compound, space group, theory, result
Sr6P3N, R-3, r2SCAN+rVV10, 298 K rms displacement ⟨u_c²⟩^(1/2) of strontium atoms 0.132 Å; square root of the mean-square displacement (MSD) of Sr along an axis normal to c at 298 K 0.111 Å; 298 K rms displacement ⟨u_c²⟩^(1/2) of phosphorus atoms 0.137 Å; square root of the mean-square displacement (MSD) of P along an axis normal to c at 298 K 0.109 Å; 298 K rms displacement ⟨u_c²⟩^(1/2) of nitrogen atoms 0.121 Å; square root of the mean-square displacement (MSD) of N along an axis normal to c at 298 K 0.108 Å
Ta₂MnFeRu₄, "I4/mmm, #139", DFT (LDA), net magnetic moment μ 0.86 μB per atom